Calculations on tetragonal Pt9AgSn2 (P4/mmm) with r²SCAN yield an energy width ΔE of the hyperbolic window of 0.00 eV and an average interband ε₂ between 800 and 2500 nm of 39.
Calculations on orthorhombic Ca2InGa2 (Cmmm) with r²SCAN yield an energy width ΔE of the hyperbolic window of 0.00 eV and an average interband ε₂ between 800 and 2500 nm of 19.
With r²SCAN, we obtain for MnPt4Al3 (R-3m) an energy width ΔE of the hyperbolic window of 0.00 eV and an average interband ε₂ between 800 and 2500 nm of 39.
With r²SCAN, we obtain for monoclinic Hf3C2O (C2/m) an energy width ΔE of the hyperbolic window of 0.00 eV and an average interband ε₂ between 800 and 2500 nm of 28.
Calculations on orthorhombic Sr2PtGa3 (Fmmm) with r²SCAN yield an energy width ΔE of the hyperbolic window of 0.00 eV and an average interband ε₂ between 800 and 2500 nm of 34.
With r²SCAN, we obtain for tetragonal ordered AgIn0.5Al0.5 (P4/mmm) an energy width ΔE of the hyperbolic window of 0.00 eV and an average interband ε₂ between 800 and 2500 nm of 34.
With r²SCAN, we obtain for monoclinic La3Ni4Cu2 (C2/m) an energy width ΔE of the hyperbolic window of 0.00 eV and an average interband ε₂ between 800 and 2500 nm of 32.
Calculations on monoclinic YPdZn (C2/m) with r²SCAN yield an energy width ΔE of the hyperbolic window of 0.00 eV and an average interband ε₂ between 800 and 2500 nm of 41.
With r²SCAN, we obtain for hexagonal BaIr3Si2 (P6/mmm) an energy width ΔE of the hyperbolic window of 0.00 eV and an average interband ε₂ between 800 and 2500 nm of 33.
Calculations on tetragonal Ta4Mo (I4/m) with r²SCAN yield an energy width ΔE of the hyperbolic window of 0.00 eV and an average interband ε₂ between 800 and 2500 nm of 38.
Calculations on orthorhombic SrCu2ZnAl (Imm2) with r²SCAN yield an energy width ΔE of the hyperbolic window of 0.00 eV and an average interband ε₂ between 800 and 2500 nm of 35.
Calculations on hexagonal Mg2Zn (P6_222) with r²SCAN yield an energy width ΔE of the hyperbolic window of 0.00 eV and an average interband ε₂ between 800 and 2500 nm of 75.
Calculations on orthorhombic ZrMoB3 (Cmcm) with r²SCAN yield an energy width ΔE of the hyperbolic window of 0.00 eV and an average interband ε₂ between 800 and 2500 nm of 36.
With r²SCAN, we obtain for hexagonal Mg4Pd2In (P6_3/mmc) an energy width ΔE of the hyperbolic window of 0.00 eV and an average interband ε₂ between 800 and 2500 nm of 40.
With r²SCAN, we obtain for triclinic In5Ga2 (P-1) an energy width ΔE of the hyperbolic window of 0.00 eV and an average interband ε₂ between 800 and 2500 nm of 81.
With r²SCAN, we obtain for hexagonal MgNi3Sn2 (P6/mmm) an energy width ΔE of the hyperbolic window of 0.00 eV and an average interband ε₂ between 800 and 2500 nm of 32.